Computed values

At the r2SCAN+U level, NaFe5O8 [Pmna] shows a cell volume of 301.6 Å³ and a number of atoms in the cell of 28.